At the LDA level, Ru2B3 in P63/mmc shows a unit cell volume (10 atoms) of 91.22 Å³.

At the PBE level, LiReO4 in P63mc shows a unit-cell volume of 309.8 Å³ and a number of atoms in the cell of 12.

At the optB88-vdW level, the strontium indium oxide Sr3InO in No. 221 shows a unit cell volume of 139.5 Å³ and a number of atoms in the cell of 5.

At the vdW-DF-C09 level, Mg2STe in P3m1 shows a unit cell volume (4 atoms) of 111.9 Å³ and a volume per atom of 27.97 Å³.

According to r2SCAN+rVV10, C12H19NO3 in No. 1 has a cell volume (Z = 2) of 591.5 Å³ and a volume per atom of 8.450 Å³.

At the PET-OMAD-S (machine-learned potential) level, GeSiN2O in No. 9 shows a unit cell volume of 257.7 Å³, a number of formula units Z of 4 and a volume per atom of 12.89 Å³.

According to r2SCAN+D3(BJ), 2H-tungsten(IV) sulfide has a volume of the conventional unit cell (6 atoms) of 107.8 Å³ and a volume per atom of 17.96 Å³.

According to r²SCAN, hP16-tungsten triboride has a unit-cell volume (Z = 4) of 146.4 Å³.

According to PET-OMat-S (machine-learned potential), ZrSi5N8 in No. 82 has a cell volume V of 300.8 Å³ and a number of formula units Z of 2.

At the rVV10 level, W2CrSe4Te2 in No. 156 (remark: not the ground state; doubtful) shows a conventional cell volume of 207.7 Å³ and a number of atoms in the cell of 9.

According to HSE06, CsAg2Cl2I in P21/m has a cell volume (12 atoms) of 430.6 Å³.

At the r²SCAN level, Cr4RuRh in F-43m shows a unit cell volume of 290.9 Å³, a number of atoms in the cell of 24 and a volume per atom of 12.12 Å³.

According to r2SCAN+rVV10, CsMo35Sb14P28 in P-6 has a volume of the unit cell of 1494 Å³ and a number of atoms in the cell of 78.

At the PBE level, the gallium aluminum indium antimonide Ga4Al3InSb8 in No. 156 shows a conventional cell volume of 494.4 Å³ and a number of formula units Z of 1.

According to MACE-MPA-0 (machine-learned potential), Sn3N4 in I-43d has a volume of the unit cell (28 atoms) of 433.8 Å³.

At the r2SCAN+rVV10 level, LuBiO2Cl2 in No. 160 shows a conventional cell volume (hexagonal axes, 18 atoms) of 354.6 Å³ and a volume per atom of 19.70 Å³.

According to PBE, zinc blende niobium(III) nitride has a conventional cell volume (8 atoms) of 107.4 Å³ and a volume per atom of 13.42 Å³.

According to rSCAN, Al2B3N3P2 in No. 119 has a unit cell volume of 195.6 Å³, a number of atoms in the cell of 20 and a volume per atom of 9.778 Å³.

According to r2SCAN+rVV10, aluminium antimonide (AlSb) in No. 55 has a unit cell volume (16 atoms) of 476.2 Å³.

At the PET-OMAD-S (machine-learned potential) level, Au2InSn intermetallic in No. 160 shows a conventional cell volume (hexagonal axes, Z = 3) of 269.7 Å³.

At the r²SCAN level, TiMo2Ru intermetallic in No. 139 shows a unit cell volume of 241.4 Å³, a number of atoms in the cell of 16 and a volume per atom of 15.09 Å³.

According to r2SCAN+SOC, Ba2CuAl in R3m has a unit cell volume (hexagonal axes) of 480.3 Å³ and a number of atoms in the cell of 12.

According to CHGNet 0.3.0 (machine-learned potential), the scandium bismuth iron oxide ScBi2FeO6 in No. 146 has a volume of the unit cell (hexagonal axes) of 403.1 Å³ and a number of atoms in the cell of 30.

At the vdW-DF3-opt1 level, IrAlCu2 intermetallic in No. 99 shows a cell volume of 50.44 Å³, a number of atoms in the cell of 4 and a volume per atom of 12.61 Å³.

According to MACE-MPA-0 (machine-learned potential), SrTi2SnO6 in P4/mmm has a cell volume (Z = 1) of 122.7 Å³.

According to PBEsol, anatase-type tin(IV) oxide has a cell volume V of 165.4 Å³, a number of atoms in the cell of 12 and a volume per atom of 13.79 Å³.

According to PBE, the calcium iron germanide Ca5Fe17Ge8 in No. 38 has a unit cell volume of 959.4 Å³ and a number of formula units Z of 2.

At the HSE06 level, the magnesium mercury zinc selenide Mg2HgZnSe4 in No. 82 shows a unit cell volume of 419.4 Å³, a number of formula units Z of 2 and a volume per atom of 26.21 Å³.

According to r2SCAN+U, the indium vanadium fluoride In3VF6 in No. 1 has a unit cell volume (10 atoms) of 179.9 Å³.

At the EAM (force field) level, PtCuAl intermetallic in No. 40 shows a volume of the conventional unit cell (12 atoms) of 164.0 Å³.

According to EAM (force field), NiAl7 in P-6m2 (remark: doubtful: it relaxed to a cell whose proportions differ from the given one's by over 8%) has a unit cell volume of 129.3 Å³ and a number of atoms in the cell of 8.

At the LDA level, Na2MgPb in P63/mmc shows a unit cell volume (8 atoms) of 215.9 Å³.